Simulation summary

Formula	Space group	Case	Theory	Remark	Result
CrB-type YSi	#63	(001)-oriented surface, t_film = 11.4 Å	r2SCAN	-	surface energy per unit area 1.22 J/m²
non-crystalline La₂Si₂O₇	-	Clᵢ, site-averaged	HSE06	this method missed its lab check; a learned potential made the glass; only 1 of 6 sites gave a value	vertical charge transition level above the VBM, charge 0 to +1 -0.49 eV; vertical (Franck–Condon) 0 → +1 transition level below the CBM 6.65 eV
AmZr7O16	P1	-	r2SCAN	-	average Bader volume of Am 14.9 Å³; average Bader volume of Zr 10.1 Å³; average Bader volume of O 12.8 Å³
Ba₃Sr₂InAl₅	#187	-	r2SCAN	-	per-atom electron population of the occupied Al(3p) states 2.6; aluminum 3p band centre (filled states only, Fermi level at zero) -2.21 eV
Li2BeI4	Pnma	-	r²SCAN+rVV10	-	G-modulus 11 GPa; modulus of elasticity in tension 29 GPa
Cs₂Pd₃Se₄	#69	temp. 300 K	r²SCAN+rVV10	-	median mean free path of heat carriers 15 nm; median speed of heat-carrying phonons 1.4 km/s; median τ of heat-carrying phonons 10 ps
MgCu2-type ScNi₂ (100)/orthorhombic CuSe₂ (010) junction	-	-	r²SCAN+rVV10	-	work of separation W_sep 3.81 J/m²; shortest interatomic distance across the interface 2.28 angstrom; junction contact potential -1.84 eV
Sr₂ZnBiSb	#36	temp. 600 K	r²SCAN+rVV10	-	a-axis lattice thermal conductivity 0.82 W/m·K; lattice contribution to the b-axis thermal conductivity 0.49 W/m·K; lattice thermal conductivity along [001] 0.56 W/m·K